When 2H-germanium is calculated with Tersoff (force field), the unit cell volume (4 atoms) is 90.51 Å³ and the volume per atom is 22.63 Å³.